We ran LDA on rhombohedral PbCdSe2 [No. 166] and found that its volume is 24.4 Å³/atom.

We ran r2SCAN+rVV10 on Cs2LiAgPo2 [Pmma] and found that its shear modulus is 12 GPa and its Young's modulus is 31 GPa.

We ran GGA-PBE on tetragonal CaMoO4 (calcium molybdate) [No. 141] (cell parameters taken from CaCrO4) and found that its mean electron effective mass is 1.12 m_e.

When ScOF [Pmmn] is calculated with r²SCAN, the electronic permittivity is 3.48.